{"compound": "LaFClI", "space_group": "#160", "method": "rVV10", "unit cell volume (hexagonal axes) [Å³]": 332.9, "number of formula units Z": 3, "volume per atom [Å³]": 27.74}
{"compound": "In2AlP2As", "space_group": "#139", "method": "r²SCAN", "unit cell volume [Å³]": 238.9, "number of atoms in the cell": 12, "volume per atom [Å³]": 19.91}
{"compound": "ZrTiNi2Si2 (zirconium titanium nickel silicide)", "space_group": "#38", "method": "r²SCAN", "unit cell volume [Å³]": 176.4, "number of formula units Z": 2, "volume per atom [Å³]": 14.70}
{"compound": "α-SnSe", "space_group": "#62", "method": "DFT-LDA", "unit cell volume [Å³]": 201.8, "number of atoms in the cell": 8}
{"compound": "intermetallic MgMnCoPt", "space_group": "#216", "method": "r²SCAN", "unit cell volume (Z = 4) [Å³]": 226.5}
{"compound": "CaMgHg2As2", "space_group": "P1", "method": "r²SCAN", "unit cell volume [Å³]": 149.0, "number of atoms in the cell": 6}
{"compound": "MgZn2Si3N6", "space_group": "#8", "method": "r2SCAN+rVV10", "unit cell volume (Z = 2) [Å³]": 251.6, "volume per atom [Å³]": 10.48}
{"compound": "TiOF2", "space_group": "#123", "method": "GGA-PBE", "unit cell volume (Z = 1) [Å³]": 57.40}
{"compound": "RbAgB2F8", "space_group": "Amm2", "method": "AM05", "unit cell volume (24 atoms) [Å³]": 386.0, "volume per atom [Å³]": 16.08}
{"compound": "TiCoNiZn", "space_group": "F-43m", "method": "DFT-LDA", "unit cell volume (Z = 4) [Å³]": 184.2}
{"compound": "Y5As2O10Cl", "space_group": "C2/m", "method": "r²SCAN", "unit cell volume [Å³]": 519.1, "number of formula units Z": 2, "volume per atom [Å³]": 14.42}
{"compound": "NaLi5P2", "space_group": "R-3m", "method": "LAK", "unit cell volume (hexagonal axes, 24 atoms) [Å³]": 334.3}
{"compound": "PtTe5", "space_group": "P2/m", "method": "GGA-PBEsol", "unit cell volume [Å³]": 169.3, "number of atoms in the cell": 6}
{"compound": "BVS4", "space_group": "#82", "method": "PET-MAD-S 1.6+D3(BJ) (machine-learned potential)", "unit cell volume (12 atoms) [Å³]": 240.9}
{"compound": "intermetallic TiPdAg2", "space_group": "#59", "method": "r²SCAN", "unit cell volume [Å³]": 129.0, "number of atoms in the cell": 8, "volume per atom [Å³]": 16.12}
{"compound": "NiGe", "space_group": "Pmmn", "method": "r²SCAN", "unit cell volume [Å³]": 51.91, "number of atoms in the cell": 4, "volume per atom [Å³]": 12.98}
{"compound": "LaScAl2O6", "space_group": "I-42m", "method": "GGA-PBEsol", "unit cell volume [Å³]": 202.1, "number of atoms in the cell": 20, "volume per atom [Å³]": 10.11}
{"compound": "intermetallic Y4ZnGa3", "space_group": "#123", "method": "GGA-PBEsol", "unit cell volume (Z = 1) [Å³]": 174.8}
{"compound": "intermetallic IrNi2", "space_group": "#139", "method": "r²SCAN", "unit cell volume (Z = 2) [Å³]": 70.85, "volume per atom [Å³]": 11.81}
{"compound": "wurtzite AlN", "method": "PET-OMat-S+D3(BJ) (machine-learned potential)", "unit cell volume [Å³]": 41.61, "number of atoms in the cell": 4, "volume per atom [Å³]": 10.40}
{"compound": "PbCd3S4", "space_group": "Cc", "method": "HSE", "unit cell volume [Å³]": 859.3, "number of formula units Z": 4, "volume per atom [Å³]": 26.85}
{"compound": "Ba2IrPdB2N2", "space_group": "#115", "method": "r²SCAN", "unit cell volume (Z = 1) [Å³]": 128.7}
{"compound": "Zn5S2Se2Te", "space_group": "#160", "method": "HSE", "unit cell volume (hexagonal axes) [Å³]": 688.5, "number of atoms in the cell": 30, "volume per atom [Å³]": 22.95}
{"compound": "wurtzite InSb", "method": "r²SCAN", "unit cell volume [Å³]": 140.9, "number of formula units Z": 2}